Within PET-OMat-S (machine-learned potential), ScGaN₂ (P3m1, No. 156) is found to have a directionally averaged lattice thermal conductivity κ_L at 300 K of 42.76 W/m-K, an in-plane (⊥ c) lattice thermal conductivity at 300 K of 46.54 W/m-K, a lattice thermal conductivity parallel to c (300 K) of 35.22 W/m-K and an isotopically pure lattice thermal conductivity κ_pure at 300 K, averaged over x, y and z of 43.95 W/m-K.
TiVMoC₂ (R3m, No. 160) was studied in r2SCAN, where its lowest q = 0 optical phonon frequency ν_opt (minus sign if imaginary) equals 151.9 cm⁻¹.